DFT results

Compound; Symmetry; Theory; Remark; Result
TiZr2HfO8; Imm2; PBEsol; -; "unit cell volume 288.7 Å³; number of formula units Z 2"
Pt3ZrS4Se4; P2/m; rVV10; -; "unit cell volume 260.0 Å³; number of atoms in the cell 12"
D019 Co3W; P63/mmc; PET-OMat-S (machine-learned potential); -; cell volume V (Z = 2) 92.18 Å³
AlIn2PAs2; Cm; PBE; -; "conventional cell volume 315.9 Å³; number of formula units Z 2"
AlCo2La2Si; P4mm; r2SCAN; -; "unit-cell volume 124.2 Å³; number of formula units Z 1; volume per atom 20.70 Å³"
PdCu3Cs2F12; R-3m; r2SCAN; -; unit-cell volume (hexagonal axes, Z = 3) 853.2 Å³
Zn2Rh4TiGe; P4/mmm; r2SCAN; -; "unit cell volume 108.8 Å³; number of formula units Z 1; volume per atom 13.60 Å³"
AgY2Ge2; P4/mbm; PBE; -; conventional cell volume (10 atoms) 219.1 Å³
PbMn2SeTe2; P3m1; r2SCAN; not the ground state; unit cell volume (Z = 1) 202.4 Å³
Cs3As; P63cm; optB86b-vdW; -; "unit-cell volume 1093 Å³; number of formula units Z 6"
NiCo6Al; P4/mmm; MACE-MPA-0 (machine-learned potential); -; conventional cell volume (Z = 1) 89.23 Å³
ZrSc2MgO6; R3; r2SCAN; -; "unit cell volume (hexagonal axes, Z = 3) 349.7 Å³; volume per atom 11.66 Å³"
Hg3Tl2Te4; C2/c; PBE0; -; "unit cell volume 1251 Å³; number of atoms in the cell 36"
Ru7Ti2; Fmmm; HSE06; -; "unit-cell volume 516.0 Å³; number of formula units Z 4"
SnO (tin(II) oxide); P213; PBEsol; -; "unit cell volume 140.1 Å³; number of atoms in the cell 8"
GePb2Te3; P-3m1; PBEsol; -; "volume of the conventional unit cell (6 atoms) 184.3 Å³; volume per atom 30.71 Å³"